Crystal	Symmetry	Theory	Remark	Result
Nb4Ge3Sn	#6	DFT (LDA)	-	unit cell volume 148.5 Å³; number of atoms in the cell 8
Mn3NiN	P-4m2	MACE-MPA-0 (machine-learned potential)	doubtful	cell volume V 52.81 Å³; number of formula units Z 1
Y3NiRu2	#123	DFT (r2SCAN)	-	cell volume (Z = 1) 116.4 Å³
NbNiAs2	Pnma	DFT (r2SCAN)	-	unit cell volume (Z = 4) 246.9 Å³
MoWSi4	#129	DFT (r2SCAN)	-	unit-cell volume 160.9 Å³; number of formula units Z 2
Si4B2O9F4	P1	DFT (PBE)	-	cell volume (19 atoms) 526.3 Å³; volume per atom 27.70 Å³
Y2NiZnC	#123	DFT (r2SCAN)	-	volume of the unit cell (Z = 1) 90.55 Å³
Bi2Hg3O6	#167	r2SCAN+rVV10	-	unit cell volume (hexagonal axes, 66 atoms) 1356 Å³
Co3AuSb12	#148	r2SCAN+rVV10	-	volume of the conventional unit cell (hexagonal axes, Z = 3) 1166 Å³
Mn2FeB2	#65	DFT (PBEsol)	-	volume of the conventional unit cell 86.44 Å³; number of atoms in the cell 10
TiGe3O8	#21	hybrid DFT (HSE06)	-	unit-cell volume (24 atoms) 254.6 Å³
Nb3V2	#69	DFT (PBEsol)	-	volume of the conventional unit cell (20 atoms) 314.5 Å³